Crystal, Space group, Functional, Result
Li4Se3S, P3m1, rev-vdW-DF2, cell volume 150.6 Å³; number of formula units Z 1
PdPtTe2, C2/m, GGA-PBEsol, cell volume 169.8 Å³; number of atoms in the cell 8
Rh2Al3, I4/mmm, r2SCAN meta-GGA, cell volume (10 atoms) 137.1 Å³
Fe3Co2Ni5, P2/m, EAM (force field), cell volume (Z = 1) 111.5 Å³
ZrZnIn2, P4/mmm, GGA-PBEsol, cell volume 77.98 Å³; number of atoms in the cell 4; volume per atom 19.50 Å³
Na4Li2ZnGa2, Cm, PET-OMat-S (machine-learned potential), cell volume (Z = 2) 430.3 Å³; volume per atom 23.90 Å³
orthorhombic lead dichloride, -, r2SCAN meta-GGA, cell volume 325.7 Å³; number of atoms in the cell 12
CuZr3N4, I4/mmm, MACE-MPA-0 (machine-learned potential), cell volume 189.0 Å³; number of formula units Z 2
Ba2La2Bi3, I213, r2SCAN+rVV10, cell volume (28 atoms) 1052 Å³
Sc2Mn2NiRh3, Fmmm, r2SCAN meta-GGA, cell volume 477.9 Å³; number of atoms in the cell 32; volume per atom 14.93 Å³
BaAuZn, Immm, r2SCAN meta-GGA, cell volume 335.8 Å³; number of formula units Z 4
SrCa3Mg2P4, P21, r2SCAN meta-GGA, cell volume 483.0 Å³; number of formula units Z 2; volume per atom 24.15 Å³
LiBaP, P63/mmc, PET-MAD-S 1.6 (machine-learned potential), cell volume (6 atoms) 153.0 Å³
Lu7AgGe4O20, P-1, r2SCAN meta-GGA, cell volume 852.5 Å³; number of atoms in the cell 64; volume per atom 13.32 Å³
Hg5SnSe4Te2, Pmm2, GGA-PBEsol, cell volume (12 atoms) 303.1 Å³; volume per atom 25.26 Å³
Ga3AlAs4, Amm2, MACE-MPA-0 (machine-learned potential), cell volume (16 atoms) 377.4 Å³; volume per atom 23.58 Å³